Au2RhSc(100) surface (I4/mmm, no. 139), 5.8 Å film by HSE06 hybrid DFT (remark: doubtful) → density of states within about 0.2 eV of the Fermi level 0.547 states/eV per atom
Sn4PdIr3 (P2/m, no. 10) by r2SCAN meta-GGA → elastic constant (C11) 285 GPa, elastic constant (C12) 112 GPa, elastic constant (C13) 114 GPa, elastic constant (C22) 195 GPa, elastic constant (C23) 139 GPa, elastic constant (C33) 192 GPa
K4GeO3(NH2)2 (P21/c) by r2SCAN meta-GGA → field gradient Vzz (Ge) 7.40 ×10²¹ V/m², field gradient's asymmetry (Ge) 0.07, quadrupole coupling size (Ge) 35.1 MHz, highest NQR line (Ge) 5.85 MHz
titanite-type CaGe2O5 (C2/c, no. 15) by r2SCAN meta-GGA → nearest neighbours (Ge–O) 1.75 Å, nearest neighbours (Ca–O) 2.29 Å